GGA-PBEsol gives Ni2CoAl5 (Imm2, No. 44) a cell volume V of 201.6 Å³, a number of formula units Z of 2 and a volume per atom of 12.60 Å³.
r²SCAN predicts that Co2Sn2Ge (P-3m1, No. 164) has a cell volume V (Z = 1) of 80.75 Å³.
MACE-MPA-0 (machine-learned potential) predicts that VOF (R-3m, No. 166) has a cell volume V (hexagonal axes) of 183.9 Å³ and a number of atoms in the cell of 18.
LAK gives YNiInSi2 (I-4m2, No. 119) a cell volume V of 180.6 Å³ and a number of atoms in the cell of 10.
r²SCAN predicts that ψ-Au3In2 has a cell volume V of 106.0 Å³ and a number of atoms in the cell of 5.
CHGNet 0.3.0 (machine-learned potential) predicts that delafossite CuInO2 has a cell volume V (hexagonal axes, 12 atoms) of 169.7 Å³.
PET-MAD-S 1.6 (machine-learned potential) predicts that α-Zr (P63/mmc) has a cell volume V of 47.21 Å³, a number of atoms in the cell of 2 and a volume per atom of 23.61 Å³.
GGA-PBE predicts that Co2Ni2ZnSn11 (P2/m, No. 10) has a cell volume V (Z = 1) of 356.6 Å³.